DFT results

According to r2SCAN+rVV10 with HSE06 band edges, a Ba2PCl(10-14)/Ag2O(100) heterostructure has a valence offset (film less substrate) of 0.55 eV and a conduction offset (film less substrate) of 1.33 eV.
At the r2SCAN+rVV10 with HSE06 band edges level, a cubic La2O3(110)/InGaP2(112) [zincblende (110)] heterostructure shows a valence offset (film less substrate) of -2.45 eV and a conduction offset (film less substrate) of 0.67 eV.
At the r2SCAN+rVV10 with HSE06 band edges level, P21/m ZrSe3(001) on P42/mnm TiO2(100) shows a valence offset (film less substrate) of 2.37 eV and a conduction offset (film less substrate) of -0.0556 eV.
At the r2SCAN+rVV10 with HSE06 band edges level, F-43m BAs(110) on I-42d AgInSe2(110) shows a valence offset (film less substrate) of 0.592 eV and a conduction offset (film less substrate) of 1.46 eV.
According to r2SCAN+rVV10 with HSE06 band edges, a RbF(100)/BaHfN2(001) heterostructure has a valence offset (film less substrate) of -5.64 eV and a conduction offset (film less substrate) of -0.0452 eV.
At the r2SCAN+rVV10 with HSE06 band edges level, an InF3(0001)/Si(111) heterostructure shows a valence offset (film less substrate) of -5.42 eV and a conduction offset (film less substrate) of -0.0961 eV.
At the r2SCAN+rVV10 with dielectric-dependent hybrid r2SCAN band edges level, a cubic CdS(110)/CdSnAs2(110) heterostructure (remark: not checked against measurements) shows a valence offset (film less substrate) of -1.59 eV and a conduction offset (film less substrate) of 0.83 eV.
According to r2SCAN+rVV10 with HSE06 band edges, a Ca3PN(110)/SiO2(110) (I-42d) heterostructure, fit 2 has a valence offset (film less substrate) of 5.91 eV and a conduction offset (film less substrate) of -0.294 eV.